DFT results

Cs2HgSn(001) slab (I-4c2) by DFT-r2SCAN (remark: perhaps lowered by a distortion) => surface energy σ 0.18 J/m2
scandium monoselenide (ScSe) (P6_3/mmc), (10-11)-oriented surface by DFT-r2SCAN => surface energy σ 1.00 J/m2
SSe3Zn4(11-20) slab (R3m) by DFT-r2SCAN => surface energy σ 0.43 J/m2
CrTi2Zn(110) slab (P4/mmm), 8.7 Å film by DFT-r2SCAN => surface energy σ 2.29 J/m2
Dy31O48Sb(01-12) slab (R3) by DFT-r2SCAN => surface energy σ 1.33 J/m2
Ni2Si2Sr(110) slab (Cmcm), 2 Si termination above SrNi2 by DFT-r2SCAN => surface energy σ 1.33 J/m2
As2Mg(201) slab (Pna2_1) by DFT-r2SCAN => surface energy σ 0.58 J/m2
strontium gallate (SrGa2O4) (P2_1), (010)-oriented surface by DFT-r2SCAN => surface energy σ 1.29 J/m2
Ag3GaMgZn(100) slab (P2_1/m), 14.8 Å film by PET-OMat-S (machine-learned potential) => surface energy σ 0.77 J/m2
Fe2Mn3Si3(10-11) slab (P6_3/mcm), Mn termination above FeSi by DFT-r2SCAN => surface energy σ 2.09 J/m2
Ag4F2O(100) slab (C2/m), a half layer of F termination above 2 Ag by DFT-r2SCAN => surface energy σ 0.58 J/m2
Ca2Pd3(110) slab (Cmce), 9.4 Å film by PET-OMat-S (machine-learned potential) => surface energy σ 0.97 J/m2
Hf3GeO8 (I-42m), (100) surface by r2SCAN+rVV10 => surface energy σ 1.94 J/m2
Ge2LaPdSi(100) slab (I4mm), 6.7 Å film by rev-vdW-DF2 (remark: doubtful: it includes the strain energy of another functional's geometry) => surface energy σ 1.08 J/m2
H10Y7Zn2(109) slab (I4/mmm) by DFT-PBEsol => surface energy σ 1.09 J/m2
Zr4C2SbS (P-6m2), (11-20) surface, 6.8 Å film by DFT-r2SCAN => surface energy σ 1.98 J/m2
Bi4Ni(100) slab (P4/nbm), 13.0 Å film by DFT-PBEsol => surface energy σ 0.49 J/m2
normal spinel magnesium aluminium oxide(100) slab by DFT-r2SCAN (remark: may be polar) => surface energy σ 2.47 J/m2 [measured: MgAl2O4 (spinel, Fd-3m): mean surface energy 1.8 J/m² (surface enthalpy, average over faces, derived indirectly, oxide melt solution calorimetry)]
Zr5Rh4Cu (P4/mmm), (110) surface, 4.6 Å film by AM05 (remark: doubtful: it includes the strain energy of another functional's geometry) => surface energy σ 1.75 J/m2
Cd2GaMg5(001) slab (I4/mcm) by DFT-r2SCAN => surface energy σ 0.65 J/m2
Au3Rh3Sc2(111) slab (Pmmm) by DFT-r2SCAN => surface energy σ 1.80 J/m2
CuPSeTh(10-12) slab (P3m1) by DFT-r2SCAN => surface energy σ 0.60 J/m2
MnPt6Zr(001) slab (P4/mmm) by DFT-r2SCAN => surface energy σ 2.05 J/m2
CaPbMgTe3 (P3m1), (01-13) surface by r2SCAN+rVV10 => surface energy σ 0.46 J/m2